Computed values

DFT-r2SCAN predicts that PtAg3 in Pm-3m (remark: with spin-orbit coupling) has an energy above competing phases of 37 meV/atom.